## HfPt₅As (#123)
r²SCAN results
average Hf Bader charge: 2.05 e
average Pt Bader charge: -0.48 e
average As Bader charge: 0.34 e

## RbBa₂BiO₅ (#71)
r2SCAN shifted to the HSE06 gap results
n (E ∥ a, λ = 589 nm): 2.00
refractive index along the b axis at 589 nm: 2.01
refractive index at 589 nm for light polarized along c: 2.08

## Hf₂TiPt₄Sb₄ (#121)
r²SCAN results
elastic stiffness C11: 185 GPa
elastic stiffness C12: 103 GPa
elastic stiffness C13: 100 GPa
elastic stiffness C33: 189 GPa
elastic stiffness C44: 59.9 GPa
elastic stiffness C66: 66.6 GPa

## Sr₂TiSnO₆ (#225)
AM05+U results
volume per atom: 13 Å³ per atom

## Ti₆TlInN₂ (#123), 1/1 SL
r²SCAN results
volume per atom: 15 Å³ per atom

## Cu₂MgIn₂S₅ (#8)
r²SCAN results
average on-site harmonic force constant for copper: 53 N/m
average on-site harmonic force constant for magnesium: 113 N/m
average on-site harmonic force constant for indium: 155 N/m
average on-site harmonic force constant for sulfur: 139 N/m

## SbTeSe₄ (#10)
r2SCAN+rVV10 results
Vzz(Sb): 2.02 ×10²¹ V/m²
electric field gradient asymmetry η at the antimony nucleus: 0.63
magnitude of the Sb quadrupole coupling constant: 26.5 MHz
highest Sb NQR frequency: 7.45 MHz
Vzz(Te): 3.59 ×10²¹ V/m²
electric field gradient asymmetry η at the tellurium nucleus: 0.15

## celestine (SrSO₄), substitutional Li impurity at the Sr site (LiSr)
r2SCAN with HSE06 band edges results
remark: further charges may be stable
full width at half maximum of the emission band at room temperature for electron capture at charge 0: 0.86 eV